According to PBE+SOC, Nb3Ag (#221) has a cell volume V (Z = 1) of 72.34 Å³.

According to r2SCAN, EuAcAl3O7 (#4) has a cell volume V (Z = 2) of 335.0 Å³.

According to SevenNet-l3i5 (machine-learned potential), Ni2Ag3 (I4/mmm) has a cell volume V (Z = 2) of 152.3 Å³.

At the GFN1-xTB (tight binding) level, SnSi6C5Ge2 (#160) shows a cell volume V (hexagonal axes) of 623.5 Å³, a number of atoms in the cell of 42 and a volume per atom of 14.85 Å³.

According to r2SCAN, Zr4N5 (#12) has a cell volume V of 237.8 Å³ and a number of formula units Z of 2.

According to PBEsol, Zr3Si5C8 (P3m1) has a cell volume V (Z = 1) of 198.6 Å³.

At the SevenNet-l3i5 (machine-learned potential) level, Sr8RuIrO12 (#148) shows a cell volume V (hexagonal axes) of 1005 Å³, a number of atoms in the cell of 66 and a volume per atom of 15.23 Å³.

At the rMS-RPBEl level, Pt10CdSbSi2 (#139) shows a cell volume V of 440.7 Å³ and a number of atoms in the cell of 28.